{"formula": "wurtzite-derived Zn2PN3", "xc": "DFT (r2SCAN)", "specific heat (300 K) [kJ/(kg K)]": 0.493}
{"formula": "chromium tungsten oxide (CrWO4)", "sg": "Cmmm, No. 65", "xc": "r2SCAN+U", "specific heat (300 K) [kJ/(kg K)]": 0.363}
{"formula": "orthorhombic LaInO3", "sg": "Pnma, No. 62", "xc": "DFT (r2SCAN)", "specific heat (300 K) [kJ/(kg K)]": 0.350}
{"formula": "α-SrSiO3", "sg": "C2/c, No. 15", "xc": "DFT (r2SCAN)", "specific heat (300 K) [kJ/(kg K)]": 0.541}